Formula; Symmetry; Method; Remark; Result
pyrite-type PbO2; Pa-3; r²SCAN+rVV10; -; cell volume (12 atoms) 153.0 Å³
In2GaAs2Sb; #156; PET-OMAD-S (machine-learned potential); -; "unit cell volume (12 atoms) 341.5 Å³; volume per atom 28.46 Å³"
InAlS3; #36; r²SCAN+D3(BJ); -; "volume of the unit cell 443.8 Å³; number of atoms in the cell 20"
LiVOsSn; F-43m; PET-OMAD-S (machine-learned potential); -; "volume of the unit cell (Z = 4) 233.0 Å³; volume per atom 14.56 Å³"
Li2InSbSe4; #119; HISS; -; unit cell volume (16 atoms) 351.6 Å³
SbAlPAs; #8; SCAN+rVV10; -; cell volume V (16 atoms) 381.3 Å³
BiPd4Te7; #146; r2SCAN; -; volume of the conventional unit cell (hexagonal axes, Z = 3) 892.4 Å³
BiSb3S3Te3; #44; MACE-MPA-0 (machine-learned potential); doubtful: it relaxed to a cell whose proportions differ from the given one's by over 8%; "conventional cell volume (20 atoms) 575.5 Å³; volume per atom 28.77 Å³"
CaHfSb2; #8; SG4; -; "unit cell volume 217.9 Å³; number of atoms in the cell 8; volume per atom 27.23 Å³"
ordered CoS0.5Se0.5; #156; rev-vdW-DF2; -; "volume of the unit cell 198.0 Å³; number of atoms in the cell 12; volume per atom 16.50 Å³"
VW3CN3; #156; SevenNet-l3i5 (machine-learned potential); -; volume of the conventional unit cell (8 atoms) 80.89 Å³
C7H11NO5; P-1; r²SCAN+D3(BJ); -; unit cell volume (Z = 2) 411.4 Å³
arsenic triselenide; #60; r2SCAN; -; unit-cell volume (20 atoms) 651.4 Å³
HfVS4; P-4m2; vdW-DF; -; conventional cell volume (Z = 1) 119.2 Å³
Ta2Rh5Ga; #55; r2SCAN; -; volume of the unit cell (16 atoms) 232.6 Å³
Bi4AsTe4Cl; C2/m; PBE+D3(BJ); -; volume of the unit cell (Z = 2) 625.9 Å³
MgHg2Te3; #36; optB86b-vdW; -; "cell volume 841.3 Å³; number of formula units Z 4"
AgPuCl4; #12; r²SCAN+rVV10; -; "conventional cell volume (12 atoms) 323.0 Å³; volume per atom 26.92 Å³"
FeIr2Rh2; #8; BLYP; not the ground state; "unit cell volume 146.1 Å³; number of formula units Z 2; volume per atom 14.61 Å³"
ordered RbSnP0.5Sb0.5; #156; MACE-MPA-0 (machine-learned potential); -; "unit cell volume 208.5 Å³; number of atoms in the cell 6; volume per atom 34.75 Å³"
LaPt3Al2; P6/mmm; HSE06; -; "unit cell volume 108.3 Å³; number of atoms in the cell 6"
AgIn2S3Cl; #44; r2SCAN; -; cell volume (Z = 4) 656.6 Å³
ordered In0.2Ga0.8As; #160; r2SCAN; -; unit-cell volume (hexagonal axes, 30 atoms) 716.2 Å³
Mg2CdP2; P-4m2; MACE-MPA-0 (machine-learned potential); -; "volume of the unit cell (Z = 1) 99.92 Å³; volume per atom 19.98 Å³"